According to r2SCAN, the barium zinc oxide Ba$_4$ZnO (space group Cmcm) has an average volume per atom of 45 Å^3/atom. At the HSEsol level, Cs2SiSe4 (space group C2/m) shows a net magnetization of 0.0 μ_B/atom. According to HSE06, B$_2$CaHfO$_6$ (space group R-3c) has a lowest optical-branch frequency at the BZ center (negative for an imaginary mode) of 49.91 cm⁻¹. At the MACE-MPA-0 (machine-learned potential) level, the V-Rh compound V$_2$Rh$_3$ (space group I4/mmm) shows an average volume per atom of 14 Å^3/atom. At the r²SCAN+U level, AsCoIrO$_6$ (space group P-31c) (for T = 600 K) shows a κ$_L$ along a of 5.4 W m-1 K-1, a lattice contribution to the b-axis thermal conductivity of 5.4 W m-1 K-1 and a lattice thermal conductivity along [001] of 3.2 W m-1 K-1. At the r2SCAN level, the sodium magnesium chloride Na$_2$MgCl$_4$ (space group Pbam) shows a static dielectric constant of 7. At the HSE06 level, the (010) CuFNbO$_3$ surface (space group P-1) (top layer O, then Cu, from the bulk band edges) shows an E$_{vac}$ − E$_{VBM}$ of 8.5 eV. According to r²SCAN+U shifted to the HSE06 gap, maricite NaNiO$_4$P has a zero-frequency electronic refractive index of 1.70, an electronic contribution to the dielectric constant of 2.89, a real part of the complex refractive index at 589 nm of 1.72, a birefringence in the long-wavelength limit of 0.013, an optical birefringence at 589 nm of 0.015 and an Abbe number V$_d$ of 54. According to r2SCAN, the Nb-Co-Ru compound NbCo$_4$Ru (space group F-43m) (remark: metallic, and in good metals electrons carry most of the heat) has a B/G ratio of 2.33, a speed of longitudinal sound waves of 6.13 km s⁻¹, a shear-wave speed c$_s$ of 3.20 km s⁻¹, an average elastic wave velocity v$_m$ of 3.58 km s⁻¹, a Θ$_D$ of 461 K and a κ$_{ph}$,min of 1.3 W m-1 K-1. At the r2SCAN level, the lithium silver copper chloride LiAg$_2$CuCl$_6$ (space group P1) shows an E$_{form}$ of -0.9 eV per atom. At the HSE06 level, Ca$_3$O$_5$Si (space group P6$_3$mc) shows a calculated bandgap of 4.4 eV. At the r2SCAN level, Cu4ZnHgSn2Se6Te2 (space group Cm) (+3% uniaxial strain along [010]) shows an average volume per atom of 26 Å^3/atom. At the r2SCAN level, ordered Sr$_{0.5}$Ca$_{0.5}$PdGa$_2$ (space group Amm2) shows a Sr 4d partial density of states at the Fermi level per eV per Sr atom of 0.39, a Ca 3d partial density of states at the Fermi level per eV per Ca atom of 0.33, a Pd 4d partial density of states at the Fermi level per eV per Pd atom of 0.18, a Ga 4s partial density of states at the Fermi level per eV per Ga atom of 0.071 and a Ga 4p partial density of states at the Fermi level per eV per Ga atom of 0.47. At the r2SCAN level, Sc5TiAu4 (space group P4/mmm) shows a 3d orbital population per Sc atom (occupied states) of 1.9, a Sc 3d-band center vs. E$_F$ (occupied states) of -2.05 eV, a 3d orbital population per Ti atom (occupied states) of 2.9, a Ti 3d-band center vs. E$_F$ (occupied states) of -0.83 eV, a 5d orbital population per Au atom (occupied states) of 9.6 and an Au 5d-band center vs. E$_F$ (occupied states) of -5.21 eV. According to r2SCAN, MgRhIrGa (space group F-43m) has a minimum iridium–gallium bond distance d$_{min}$ of 2.63 Å, a minimum magnesium–rhodium bond distance d$_{min}$ of 2.63 Å and a minimum rhodium–gallium bond distance d$_{min}$ of 2.63 Å. According to r²SCAN+rVV10, the magnesium tin selenide MgSn$_2$Se$_4$ (space group C2/m) has a B$_0$ of 44 GPa. According to r²SCAN shifted to the HSE06 gap, the strontium bismuth indium oxide Sr$_2$BiInO$_6$ (space group P2$_1$/c) has a zero-frequency electronic refractive index of 2.14, an electronic contribution to the dielectric constant of 4.57, a real part of the complex refractive index at 589 nm of 2.31, a birefringence in the long-wavelength limit of 0.014, an optical birefringence at 589 nm of 0.011 and a photon energy hν at the 1 per micron onset of direct absorption of 2.54 eV. According to r²SCAN+rVV10, C$_6$H$_8$N$_{10}$ (space group P2$_1$/c) has a calculated bandgap of 3.0 eV. According to r2SCAN, ZnScGaO4 (space group Imma) has an isochoric specific heat capacity (298 K) of 0.549 J/(g K). At the r2SCAN level, AsO$_4$V (space group Pnna) shows a 2p orbital population per O atom (occupied states) of 4.8 and a DOS-weighted average of E − E$_{VBM}$ over occupied O 2p states of -3.37 eV. At the r2SCAN level, perovskite NdO$_3$Rh (space group Pnma) (for T = 600 K) shows a median mean free path of heat-carrying phonons of 12 nm, a median velocity of the phonons responsible for heat conduction of 2.8 km s⁻¹ and a median heat-carrier lifetime of 4.4 ps. According to r2SCAN, CsH$_3$P$_2$O$_7$·H$_2$O (space group P-1) has an average atomic basin volume of cesium from Bader analysis of 36.6 Å^3, an average atomic basin volume of hydrogen from Bader analysis of 1.6 Å^3, an average atomic basin volume of phosphorus from Bader analysis of 2.9 Å^3 and an average atomic basin volume of oxygen from Bader analysis of 17.8 Å^3. At the r2SCAN level, Sr2Ca8Mg (space group C2/m) shows a magnetization of 0.029 T and a degree of spin polarisation at the Fermi energy of -4 %. At the r²SCAN with the coupling to phonons level, the strontium gallium silicide Sr$_4$GaSi$_3$ (space group Amm2) (spin-orbit: if heavy) shows a Sommerfeld coefficient γ (r2SCAN, SOC-corrected where applicable) of 4.59 mJ/(mol K²). At the PET-MAD-S 1.6 (machine-learned potential) level, the strontium niobium fluoride SrNbF$_6$ (space group Fm-3m) shows an E$_{form}$ of -3.6 eV per atom. At the HSE06+D3 level, BrCl (space group Cmcm) (biaxial ε$_∥$ = -1%, (100) plane) shows a lowest optical-branch frequency at the BZ center (negative for an imaginary mode) of -125.0 cm⁻¹. According to r2SCAN, the Ca-Y-Au compound Ca$_2$YAu$_2$ (space group P4/mbm) has a mean Bader effective charge Q$_B$ of Ca of 1.36 e, a mean Bader effective charge Q$_B$ of Y of 0.93 e and a mean Bader effective charge Q$_B$ of Au of -1.83 e. According to r²SCAN+SOC, the Ta-Mn-Fe-Ga compound TaMnFeGa (space group F-43m) has an orbital magnetic moment of tantalum with spins along the a axis of -0.044 μ_B, an orbital magnetic moment of iron with spins along the a axis of 0.073 μ_B and an orbital magnetic moment of gallium with spins along the a axis of 0.003 μ_B. According to r2SCAN, the lutetium zinc phosphide LuZn$_3$P$_3$ (space group P6$_3$/mmc) has an average atomic basin volume of lutetium from Bader analysis of 14.2 Å^3, an average atomic basin volume of zinc from Bader analysis of 14.2 Å^3 and an average atomic basin volume of phosphorus from Bader analysis of 25.2 Å^3. At the r2SCAN level, the (101) surface of LuAsO4 (space group I41/amd) (ending in Lu over 2 O) shows a vertical relaxation of surface lutetium (negative towards the centre of the slab) of -0.35 Å. According to BLYP, the silver titanium telluride Ag$_4$TiTe$_4$ (space group I-42m) (biaxial ε$_∥$ = -3%, (110) plane) has an average volume per atom of 32 Å^3/atom. According to r²SCAN+U shifted to the HSE06 gap, ZnCr2VO6 (space group P1) has a calculated excess of the optical onset over the energy gap of 0.18 eV, a photon energy hν at the 10 per micron onset of direct absorption of 3.42 eV, an α$_{direct}$ at λ = 589 nm of 0.00 per μm and a theoretical maximum power conversion efficiency of a 0.5 μm thick solar cell from direct absorption of 8.9 %.